Crystal & Space group & Functional & Net moment [μB/formula unit] \\
\hline
FeCoMn₂ & F4̄3m & DFT (PBEsol) & 6.78 \\